Computed values

| Crystal | Symmetry | Method | Density of states within about 0.4 eV of the Fermi level [states/eV per atom] |
|---|---|---|---|
| Ti2Co3Ge | P63/mmc | BEEF-vdW | 1.150 |
| Pt3Ni3Ge2Si4 | #25 | DFT (PBEsol) | 0.298 |